Calculated properties

Formula & Symmetry & Theory & Remark & Net magnetic moment [μB/formula unit] \\
\hline
Tl$_{3}$WO$_{7}$ & No. 63 & r2SCAN meta-GGA & - & 0.00 \\
SrMgCo$_{2}$Si$_{2}$ & No. 164 & r2SCAN+rVV10 & another spin order may be lower & 1.09 \\
AuInSe$_{2}$ & No. 113 & r2SCAN+rVV10 & - & 0.00 \\
EuCdPb & No. 186 & r2SCAN meta-GGA & - & 7.0 \\
Ca2MnSbO6 & P21/m & r2SCAN+U & - & 0.00 \\
Fe$_{6}$Co$_{2}$Pt & No. 71 & DFT (PBEsol) & another spin order may be lower & 19.88 \\
Rh$_{3}$Zn$_{2}$Ge & No. 65 & r2SCAN meta-GGA & - & 0.00 \\
Cu$_{4}$FeS$_{5}$ & No. 82 & DFT (PBE) & - & 2.01 \\
Ho$_{2}$Ru$_{3}$Ge$_{5}$ & No. 72 & r2SCAN meta-GGA & 4f moments left out & 0.00 \\
W$_{2}$C & No. 60 & r2SCAN meta-GGA & - & 0.00 \\
TmFePd6 & P4/mmm & r2SCAN meta-GGA & 4f moments left out & 4.39 \\
YNi$_{4}$O$_{8}$ & No. 166 & r2SCAN meta-GGA & the magnetic order is undecided & 1.00 \\
tetragonal Heusler Rh$_{2}$FeSn & - & OFR2 & - & 3.99 \\
PbMnI4 & P2/m & r2SCAN+U+rVV10 & - & 0.00 \\
WReB$_{4}$ & No. 51 & r2SCAN meta-GGA & - & 0.00 \\
LiZnGaO$_{3}$ & No. 36 & HSE06 hybrid DFT & - & 0.00 \\
pyrite-type MnTe$_{2}$ & - & r2SCAN+rVV10 & other calculations of this phase find no net moment & 4.95 \\
Rb$_{2}$Pu$_{3}$TiO$_{12}$ & No. 148 & r2SCAN+U & - & 6.00 \\
Mg$_{3}$VO$_{4}$ & No. 65 & r2SCAN meta-GGA & not the ground state & 3.00 \\
PrPtPdIn & No. 186 & MS-PBEl & another spin order may be lower & 2.25 \\
FeCoSi$_{6}$P$_{6}$ & No. 4 & DFT (PBE) & another spin order may be lower & 1.0 \\
tetragonal Ru$_{2}$Si$_{3}$ & - & HSE06 hybrid DFT & - & 0.00 \\
CoAu$_{4}$Ni$_{2}$Cu & No. 99 & DFT (PBEsol) & another spin order may be lower & 2.18 \\
Cu$_{16}$Cd$_{7}$NiSn$_{8}$Te$_{16}$S$_{16}$ & No. 42 & r2SCAN+rVV10 & the magnetic order is undecided & 0.00 \\